Computed values

formula & space group & case & theory & remark & formation energy from the elements [eV/atom] & experimental value \\
\hline
MgAg6Al3 & P21/m & - & DFT (r2SCAN) & - & -0.07 & - \\
La3ZnGa & Cmcm & - & DFT (r2SCAN) & - & -0.39 & - \\
rock-salt BaTe & Fm-3m & - & DFT (PBE) & - & -1.82 & formation enthalpy -269.6 kJ/mol, or -1.397 eV/atom \\
CaAu2Sn2 & I4/mmm & - & DFT (r2SCAN) & - & -0.44 & - \\
Y3AuSe2 & Immm & - & r2SCAN+rVV10 & - & -1.66 & - \\
Ti3Zn4 & R-3 & - & DFT (r2SCAN) & - & -0.19 & - \\
HfTiGe & P4/mbm & 1 + 1 superlattice & DFT (LDA) & - & -0.64 & - \\
GdGeSbO6 & P312 & - & DFT (r2SCAN) & - & -2.33 & - \\
MnScInTe3 & Cmcm & - & r2SCAN+rVV10 & - & -0.83 & - \\
ScNi3 & P63/mmc & - & DFT (r2SCAN) & - & -0.35 & - \\
ScAg2 & I4/mmm & - & DFT (r2SCAN) & - & -0.29 & - \\
CdHgZn2Se4 & I-4 & - & WC & doubtful: it includes the strain energy of another functional's geometry & -0.52 & - \\
BaYAg4 & F-43m & - & DFT (PBEsol) & - & -0.11 & - \\
Sc2O3 & Pna21 & - & DFT (r2SCAN) & - & -3.77 & Sc2O3 (Ia-3): formation enthalpy -1906.7 kJ/mol (298 K) \\
Zr3Ru5SiSb2 & P3m1 & - & DFT (r2SCAN) & - & -0.73 & - \\
SrLaSi4 & I-4m2 & - & PET-MAD-S 1.6 (machine-learned potential) & - & -0.58 & - \\
rock-salt CeTe & - & - & r2SCAN+rVV10 & - & -1.69 & formation enthalpy -72 kcal/mol (298 K) \\
HfZrZn12In2 & I4/mmm & - & MACE-MPA-0 (machine-learned potential) & - & -0.06 & - \\
Hf3GeSn2 & P3m1 & - & DFT (r2SCAN) & - & 0.42 & - \\
Ba2MnNbS6 & Fm-3m & - & DFT (r2SCAN) & - & -1.56 & - \\
Sr2SiS4 & P21/m & - & r2SCAN+rVV10 & - & -1.84 & - \\
Ba5P4 & Cmce & - & r2SCAN+rVV10 & - & -1.29 & - \\
Pt2RhS6 & C2/m & - & r2SCAN+rVV10 & - & -0.41 & - \\
C10H24Cl4CuN4S2 & P-1 & - & r2SCAN+rVV10 & - & -0.30 & - \\
SrMnF4 & Cmc21 & - & r2SCAN+U & - & -3.56 & - \\
Ti2AlInN & P2/c & 2 + 2 superlattice & PET-OMat-S (machine-learned potential) & - & -0.86 & - \\
HgBe2ZnS2Se2 & Cmm2 & - & DFT (PBEsol) & - & -0.64 & - \\
Hf4PtGa3 & Pmm2 & - & DFT (r2SCAN) & - & -0.71 & - \\
ordered WTe0.5Se1.5 & P-3m1 & - & r2SCAN+rVV10 & - & -0.45 & - \\
Sc2Ru4GaTl & P4/mmm & - & DFT (PBEsol) & - & -0.19 & - \\
Au2ZnSiTe4 & I-4 & - & DFT (LDA) & - & -0.07 & - \\
ErUC2 & R-3m & - & DFT (r2SCAN) & - & -0.48 & - \\